DFT results

At the PBEsol level, O-site C in Y3ScO (space group R-3m) (1 in 7) shows an energy of substitution of 5.52 eV.

According to HSE06, Te-site I in rock-salt PbTe (space group Fm-3m) (remark: further charges may be stable) has a charge-state transition level (1+/0) referenced to the VBM of 1.15 eV and a charge-state transition level (1+/0) under the CBM of 0.00 eV.

According to r²SCAN, rhombohedral DyOF (at 600 K) has an a-axis lattice thermal conductivity of a single 100 nm grain of 3.2 W/mK, a lattice contribution to the thermal conductivity along b within one grain of size 100 nm of 3.2 W/mK and a c-axis lattice thermal conductivity of a single 100 nm grain of 2.2 W/mK.

At the r²SCAN+rVV10 level, Ag2SbTe3 (space group Immm) shows a CIELAB lightness of 81, a CIELAB a* of -2, a b* coordinate in CIELAB colour space of -4 and a CIELAB chroma C* of 4.

According to r²SCAN+rVV10, cubic SrF2 (111)/tetragonal KAgO (110) has an interfacial work of separation of 0.318 J/m2, a minimum interfacial distance of 2.55 Å and an interface dipole of 0.776 eV.

At the r²SCAN+rVV10 level, InTe (space group P-6m2) (at 300 K) shows a median v_g (heat carriers, highest-κ direction) of 1.2 km s⁻¹ and a median heat-carrier lifetime in the most thermally conductive direction of 49 ps.

According to r²SCAN shifted to the HSE06 gap + SOC, Bi2SeS2 (space group R-3m) has a calculated E_onset − E_g of 0.16 eV, a photon energy at which the direct absorption coefficient reaches 10 μm⁻¹ of 1.56 eV, a direct absorption coefficient at 589 nm of 35 per μm and an ideal PCE at 0.5 μm absorber thickness (direct transitions only) of 19.4 %.

At the r²SCAN level, Y3AlO6 (space group R-3) shows an elastic modulus c15 of 15.3 GPa.

According to HSE06, MoFe3Ir12 (space group P4/mmm) has a calculated VBM–CBM gap of 0.00 eV.

According to HSE06, BaCaZn2Bi2H2 (space group Pm) (1 + 1 superlattice) has a Ba–neighbour distance averaged over the 3 closest atoms of 2.762 Å and a Ca–neighbour distance averaged over the 3 closest atoms of 2.530 Å.

At the TM level, TiNbMoP3 (space group R3) (remark: doubtful: it includes the strain energy of another functional's geometry) shows a formation energy of -1.00 eV per atom.

At the HSEsol level, Be3Ga8GeSi2B2As16 (space group P-4) shows a formation energy of -0.30 eV per atom.

According to r²SCAN+rVV10, GaTi4Te8 (space group F-43m) has a Ga 4s partial density of states at the Fermi level per eV per Ga atom of 0.002, a Ga 4p partial density of states at the Fermi level per eV per Ga atom of 0.004, a Ti 3d partial density of states at the Fermi level per eV per Ti atom of 0.38, a Te 5s partial density of states at the Fermi level per eV per Te atom of 0.001 and a Te 5p partial density of states at the Fermi level per eV per Te atom of 0.026.

According to r²SCAN, BaSrSi4 (space group C222_1) has a CIELAB lightness of 79, a CIELAB a* of -4, a b* coordinate in CIELAB colour space of 3 and a CIELAB chroma C* of 5.

According to r²SCAN+rVV10, AgCuF3 (space group Pnma) has a highest magnetic moment on any atom of 0.74 μ_B, a saturation magnetisation μ_0M_s of 0.00 T and an energy of the lowest non-ferromagnetic order relative to the ferromagnetic state of -32.7 meV per magnetic atom.

According to r²SCAN, CaAgScSe3 (space group P2_1/m) has an effective longitudinal optical phonon frequency of 29 meV.